DFT results

- AlCs3Ge2O7 [#15]: DFT-r2SCAN energy above the convex hull 0.0 meV atom⁻¹, cohesive energy 4.79 eV/atom, D_calc 4.42 g cm⁻³
- barium thulium zinc oxide BaTm2ZnO5 [#62]: DFT-r2SCAN (remark: 4f levels left out) energy above the convex hull 3 meV atom⁻¹, D_calc 8.62 g cm⁻³
- thallium erbium molybdenum oxide TlErMo2O8 [#164]: DFT-r2SCAN (remark: 4f levels left out) energy above the convex hull 26 meV atom⁻¹, D_calc 4.98 g cm⁻³, E_form (SOC) -2.421 eV/atom
- MoN2OSr [#26]: DFT-r2SCAN energy above the convex hull 29 meV atom⁻¹, cohesive energy 5.41 eV/atom, D_calc 5.53 g cm⁻³
- C8H8Cl2CoN4S2 [C2/c]: r²SCAN+rVV10 energy above the convex hull 255 meV atom⁻¹, cohesive energy 4.68 eV/atom, D_calc 1.89 g cm⁻³
- MnO4Sb [#65]: r²SCAN+U+rVV10 energy above the convex hull 0.0 meV atom⁻¹, D_calc 5.91 g cm⁻³, E_form (SOC) -1.826 eV/atom
- Cs2MgNp2S6 [C2/m]: r²SCAN+rVV10 energy above the convex hull 0.0 meV atom⁻¹, cohesive energy 4.64 eV/atom, D_calc 4.79 g cm⁻³
- indium manganite [#194]: r²SCAN+U energy above the convex hull 7 meV atom⁻¹, D_calc 6.22 g cm⁻³
- Rb2Mg(CO3)2 [R-3m]: DFT-r2SCAN energy above the convex hull 11 meV atom⁻¹, cohesive energy 5.25 eV/atom, D_calc 3.63 g cm⁻³
- GeSb2Sr2 [#14]: r²SCAN+rVV10 energy above the convex hull 36 meV atom⁻¹, cohesive energy 3.60 eV/atom, D_calc 5.07 g cm⁻³, E_form (SOC) -0.895 eV/atom
- Na3PS4 [I-43m]: DFT-r2SCAN energy above the convex hull 6 meV atom⁻¹, cohesive energy 3.35 eV/atom, D_calc 2.23 g cm⁻³; vs experiment: density 2.2 g/cm³ (cubic, approximate value)
- rubidium sodium iridium bromide RbNaIrBr6 [#149]: r²SCAN+rVV10 energy above the convex hull 104 meV atom⁻¹, cohesive energy 2.99 eV/atom, D_calc 4.19 g cm⁻³, E_form (SOC) -0.959 eV/atom
- rubidium yttrium plutonium oxide Rb3YPu2O9 [#156]: DFT-r2SCAN energy above the convex hull 51 meV atom⁻¹, cohesive energy 5.27 eV/atom, D_calc 6.81 g cm⁻³, E_form (SOC) -2.771 eV/atom
- Ca2LiNSe [#123]: DFT-r2SCAN energy above the convex hull 0.0 meV atom⁻¹, cohesive energy 4.02 eV/atom, D_calc 3.24 g cm⁻³
- AgB2Cl8K [#148]: DFT-r2SCAN energy above the convex hull 17 meV atom⁻¹, cohesive energy 3.44 eV/atom, D_calc 2.69 g cm⁻³
- C9H7FO4 [#2]: r²SCAN+rVV10 energy above the convex hull 225 meV atom⁻¹, cohesive energy 5.17 eV/atom, D_calc 1.66 g cm⁻³
- CaMo2O10P2 [#15]: r²SCAN+U energy above the convex hull 3 meV atom⁻¹, D_calc 4.19 g cm⁻³
- cesium zinc neptunium sulfide Cs2ZnNp2S6 [#12]: r²SCAN+rVV10 energy above the convex hull 71 meV atom⁻¹, cohesive energy 4.42 eV/atom, D_calc 4.99 g cm⁻³, E_form (SOC) -1.549 eV/atom
- calcium magnesium oxide Ca2MgO3 [#71]: DFT-r2SCAN energy above the convex hull 94 meV atom⁻¹, cohesive energy 5.44 eV/atom, D_calc 3.42 g cm⁻³
- S2Se2Te2W3 [#156]: r²SCAN+rVV10 energy above the convex hull 81 meV atom⁻¹, cohesive energy 5.11 eV/atom, D_calc 8.66 g cm⁻³, E_form (SOC) -0.441 eV/atom
- C6H3N3O9 [#4]: r²SCAN+rVV10 energy above the convex hull 625 meV atom⁻¹, cohesive energy 4.82 eV/atom, D_calc 2.03 g cm⁻³
- CsTl2AgTe2 [Pmc21]: r²SCAN+rVV10 energy above the convex hull 44 meV atom⁻¹, cohesive energy 2.79 eV/atom, D_calc 6.94 g cm⁻³, E_form (SOC) -0.481 eV/atom
- BrCClTb2 [#156]: r²SCAN+rVV10 (remark: 4f levels left out) energy above the convex hull 1 meV atom⁻¹, D_calc 6.46 g cm⁻³
- cesium zinc tin bromide CsZnSnBr5 [#15]: r²SCAN+rVV10 energy above the convex hull 56 meV atom⁻¹, cohesive energy 2.85 eV/atom, D_calc 4.06 g cm⁻³, E_form (SOC) -1.180 eV/atom